Simulation summary

We ran DFT-HSE06 on MnAlSiO5 (space group Pnnm) and found that its calculated E$_{g}$^dir is 4.07 eV.